Computed values

HfMn2 in #194 was studied in DFT (PBEsol), where its unit cell volume equals 161.4 Å³ and its number of atoms in the cell equals 12. Within DFT-LDA, Sc3SnC in Pm-3m is found to have a unit cell volume (Z = 1) of 87.32 Å³. Ca6Mg3AgAu2 in #65 was studied in DFT-LDA, where its unit-cell volume (24 atoms) equals 598.9 Å³. CoNiAg14 in #65 was studied in PET-OMat-S (machine-learned potential), where its volume of the conventional unit cell (32 atoms) equals 543.3 Å³ and its volume per atom equals 16.98 Å³. Within PBEsol+D3(BJ), L12 Au3Cu is found to have a volume of the unit cell of 61.63 Å³ and a number of formula units Z of 1. CuAl3 in #139 was studied in DFT (PBE), where its cell volume V (8 atoms) equals 122.0 Å³. Within HSE06 hybrid DFT, Ag9Li in #123 (remark: doubtful: it relaxed to a cell whose proportions differ from the given one's by over 8%) is found to have a cell volume V (10 atoms) of 174.2 Å³. Within r2SCAN meta-GGA, InOs2O6 in P42/mnm is found to have a cell volume V of 205.7 Å³ and a number of formula units Z of 2. Ca3MoRe4O20 in Cc was studied in r2SCAN meta-GGA, where its cell volume V (Z = 4) equals 1636 Å³. Mg2SnGeN4 in Pmn21 was studied in r2SCANh, where its cell volume V equals 202.1 Å³, its number of formula units Z equals 2 and its volume per atom equals 12.63 Å³. rock-salt ScSb in #225 was studied in SevenNet-0 (machine-learned potential), where its volume of the conventional unit cell (Z = 4) equals 206.8 Å³. Cd3Zn3S2Te4 in #156 was studied in r2SCAN meta-GGA, where its unit cell volume equals 343.1 Å³ and its number of formula units Z equals 1.